PBEsol gives monoclinic Sr<sub>2</sub>ZnO<sub>2</sub>Br<sub>2</sub> (C2/m) ((100) plane strained biaxially by -1%) a lowest optical phonon at the zone centre (negative if imaginary) of 62.79 cm⁻¹, a mean electronic relative permittivity of 3.914 and a long-wavelength refractive index (mean over directions) of 1.978.

r²SCAN gives rhombohedral PbSnS<sub>2</sub> (R-3m) ((0001) plane strained biaxially by +1.5%) a lowest optical phonon at the zone centre (negative if imaginary) of -72.95 cm⁻¹.

PET-OMat-S (machine-learned potential) gives orthorhombic Cs<sub>4</sub>Au<sub>2</sub>SbAs (Amm2) a lowest optical phonon at the zone centre (negative if imaginary) of 23.64 cm⁻¹.

r²SCAN gives Heusler NbCo2Al (Fm-3m) (-0.8% biaxial strain in the (001) plane) a lowest optical phonon at the zone centre (negative if imaginary) of 224.4 cm⁻¹.

MACE-MPA-0 (machine-learned potential) gives trigonal Nb<sub>3</sub>Co<sub>2</sub>Cu (P-3m1) (+2% [11-20] uniaxial strain) a lowest optical phonon at the zone centre (negative if imaginary) of 72.01 cm⁻¹.

PET-OMAD-S (machine-learned potential) predicts that monoclinic Cs<sub>2</sub>TiCl<sub>4</sub>Br<sub>2</sub> (C2/m) has a lowest optical phonon at the zone centre (negative if imaginary) of 37.71 cm⁻¹.

PET-OMAD-S (machine-learned potential) gives tetragonal BaAg<sub>2</sub>P<sub>2</sub> (I4/mmm) a lowest optical phonon at the zone centre (negative if imaginary) of 35.22 cm⁻¹.

PBEsol gives trigonal SrBeSbH (P3m1) (+1.5% [0001] uniaxial strain) a lowest optical phonon at the zone centre (negative if imaginary) of 122.1 cm⁻¹.

BEEF-vdW gives trigonal Cd<sub>3</sub>ZnS<sub>3</sub>Te (P3m1) ((0001) plane strained biaxially by +1.5%) a lowest optical phonon at the zone centre (negative if imaginary) of 20.99 cm⁻¹.

PBEsol predicts that hexagonal CdYZn<sub>4</sub> (P6/mmm) has a lowest optical phonon at the zone centre (negative if imaginary) of 71.23 cm⁻¹, a resistivity from phonons at 300 K (in the basal plane) of 27.57 μΩ cm, a resistivity from phonons at 300 K (along c) of 24.26 μΩ cm, an electron-phonon coupling constant λ of 0.720 and an electrons' mean free path at 300 K of 4.954 nm.

HSE03 predicts that tetragonal FeCu<sub>2</sub>Al<sub>4</sub> (I4/mmm) has a lowest optical phonon at the zone centre (negative if imaginary) of 122.4 cm⁻¹.

PBEsol predicts that tetragonal BaNiSn<sub>3</sub> (I4mm) (+2% (001) biaxial strain, out-of-plane dimension fixed) has a lowest optical phonon at the zone centre (negative if imaginary) of 73.75 cm⁻¹.

PET-OMAD-S (machine-learned potential) gives tetragonal Be<sub>2</sub>ZnHgS<sub>4</sub> (P-42m) (+1% (001) biaxial strain, out-of-plane dimension fixed) a lowest optical phonon at the zone centre (negative if imaginary) of 68.85 cm⁻¹.

AM05 gives TiRhCuAl (F-43m) a lowest optical phonon at the zone centre (negative if imaginary) of 121.3 cm⁻¹.

PET-OMAD-S (machine-learned potential) gives Mg4AgAl (I422) a lowest optical phonon at the zone centre (negative if imaginary) of 102.1 cm⁻¹.

HSEsol+SOC gives Cs2GeP2 (Ibam) (-1.2% biaxial strain in the (100) plane) a lowest optical phonon at the zone centre (negative if imaginary) of 41.66 cm⁻¹.